crystal  space group  case  method  electronic specific heat coefficient C_el/T [mJ/(mol K²)]
Ir2NiO6  P42/mnm  (100) surface, 4.4 Å film  PBEsol+DMFT  59.130